Calculated properties

* Pt2Ni2GeSi3 (Pm): MACE-MPA-0 (machine-learned potential) unit cell volume 113.4 Å³, number of formula units Z 1